Calculated properties

| formula | space group | theory | enthalpy of formation [eV per atom] |
|---|---|---|---|
| AgHg2InTeSe3 | Cm, No. 8 | PBEsol | -0.26 |